Computed values

Arsenic incorporated on the selenium sublattice in orthorhombic SnSr3Se4 in Cmmm, No. 65 was studied in r2SCAN+rVV10, against HSE06's band edges, where its dopant acceptor level above the VBM equals 0.63 eV and its distance of the deepest charge transition level from the closer band edge equals 0.63 eV.